DFT results

According to r2SCAN, Ba₂Ir₂As₂N [P-1] has a total DOS at the Fermi energy calculated with SOC of 0.39 per eV per atom. According to r2SCAN, Ta₄Pd₂N [Fd-3m] has a total DOS at the Fermi energy calculated with SOC of 0.54 per eV per atom. According to r2SCAN, Fe₂Ni₉Ir [P4/mmm] has a total DOS at the Fermi energy calculated with SOC of 0.89 per eV per atom and a cohesive energy per atom with spin-orbit coupling (SOC) of 4.79 eV per atom. At the r2SCAN level, Hf3Rh4Al8 [Fm-3m] shows a total DOS at the Fermi energy calculated with SOC of 0.27 per eV per atom and a cohesive energy per atom with spin-orbit coupling (SOC) of 5.39 eV per atom.